DFT results

## B2 LaTl
r2SCAN, harmonic results
first phonon band gap edge ratio from r2SCAN (upper/lower, 1 when there is no gap): 1
E_ZPE (r2SCAN): 12.6 meV/atom
vibrational entropy S_vib at 298 K (r2SCAN): 112.2 J/(mol K)

## PrPt4B (P6/mmm)
r2SCAN+rVV10, harmonic results
first phonon band gap edge ratio from r2SCAN (upper/lower, 1 when there is no gap): 1.76
E_ZPE (r2SCAN): 32.3 meV/atom
vibrational entropy S_vib at 298 K (r2SCAN): 223.2 J/(mol K)

## LuNiSi3 (Cmmm), element: Ni
r2SCAN, harmonic results
first phonon band gap edge ratio from r2SCAN (upper/lower, 1 when there is no gap): 1.04
E_ZPE (r2SCAN): 46.3 meV/atom
vibrational entropy S_vib at 298 K (r2SCAN): 129.0 J/(mol K)
average vibrational frequency of Ni (r2SCAN): 231 cm-1
nickel mean force constant ⟨F⟩ calculated with r2SCAN: 218 N/m
RMS displacement of Ni along one axis at 0 K (r2SCAN): 0.0386 angstrom

## Gd(OH)3 (P63/m)
harmonic phonons (r2SCAN, with PBEsol's Born charges) results
first phonon band gap edge ratio from r2SCAN (upper/lower, 1 when there is no gap): 4.66
maximum phonon energy ħω_max (r²SCAN): 3804 cm-1
lowest optical phonon frequency ω_opt(Γ) in r2SCAN (< 0 if imaginary): 113 cm-1
constant-volume heat capacity at 298 K (r2SCAN, harmonic approximation): 111.3 J/(mol K)